In2Ga4O9 (space group #165) was studied in r2SCAN+rVV10, where its unit cell volume equals 316.5 Å³ and its number of atoms in the cell equals 30. copper nitrate (space group #31) was studied in DFT-r2SCAN, where its volume of the unit cell (36 atoms) equals 472.3 Å³ and its volume per atom equals 13.12 Å³. Within r2SCAN+rVV10, C14H14CdN4S2 (space group #14) is found to have a volume of the conventional unit cell (70 atoms) of 798.0 Å³. Within DFT-r2SCAN, lithium hexafluoromanganate(IV) (space group #141) is found to have a cell volume V (Z = 4) of 798.1 Å³. Lu2Mg2Ni12As3 (space group #166) was studied in DFT-r2SCAN, where its volume of the unit cell (hexagonal axes) equals 746.7 Å³ and its number of formula units Z equals 3. Within DFT-HSE06, Al3P2As (space group #119) is found to have a cell volume V (12 atoms) of 254.7 Å³. SiC (space group P63/mmc) was studied in DFT-r2SCAN, where its cell volume equals 33.24 Å³ and its number of atoms in the cell equals 4. Mo3Mn3Ir3SiGe2 (space group Imm2) was studied in DFT-r2SCAN (remark: doubtful), where its conventional cell volume (24 atoms) equals 332.0 Å³.